First-principles data

* GaIn5As2P4 (#5): HSE06 volume per atom 25.6 A^3/atom
* NiTlKF6 (#163): r2SCAN+U magnetic polarization J 0.15 T
* Zn4AuPt5 (#123): r²SCAN formation energy -0.50 eV per atom
* AgNdP4O12 (#14): r²SCAN electron effective mass along the a axis 0.60 m0, conduction-band effective mass along b 0.65 m0, me* (⊥ ab) 0.65 m0
* CaIr (P63/mmc): r²SCAN electric field gradient Vzz at Ca 2.87 ×10²¹ V/m², η of the EFG at Ca 0.00, Ca quadrupolar coupling constant CQ (absolute value) 2.84 MHz, max. NQR freq. (Ca) 0.608 MHz
* AlGe3MoN5 (#29): r²SCAN calculated Eg 0.00 eV
* ZrOS (P213): r²SCAN O quadrupolar coupling constant CQ (absolute value) 1.55 MHz, max. NQR freq. (O) 0.466 MHz, electric field gradient Vzz at S -1.86 ×10²¹ V/m², η of the EFG at S 0.00, S quadrupolar coupling constant CQ (absolute value) 3.12 MHz, max. NQR freq. (S) 1.56 MHz
* Au5Pd4Ti (#2): r²SCAN ⟨V_Bader⟩(Ti) 9.8 Å3, ⟨V_Bader⟩(Pd) 15.8 Å3, ⟨V_Bader⟩(Au) 17.7 Å3
* VCdTlBr6 (#5): r2SCAN+U+rVV10 shifted to the HSE06 gap n∞ 2.04, ε∞ 4.17, refractive index at 589 nm 2.22, long-wavelength refractive-index anisotropy 0.049, birefringence Δn at 589 nm 0.167, direct optical absorption onset E_onset at 1 μm⁻¹ 2.24 eV
* YSi5 (#166): r²SCAN formation energy -0.28 eV per atom
* Nb2Mn4O9 (#165), at 600 K: r2SCAN+U κL,a 2.3 W/mK, b-direction phonon thermal conductivity kph 2.3 W/mK, LTC along the c-axis 2.5 W/mK
* RuCaLi2Cl8 (#2), Ru-99 Moessbauer spectrometry: r2SCAN+rVV10 δIS (Ru, rel. to Ru metal) -0.40 mm/s, electric quadrupole interaction parameter eQV_zz for ruthenium 1.18 mm/s, electric field gradient Vzz at Ru 15.3 ×10²¹ V/m², η of the EFG at Ru 0.49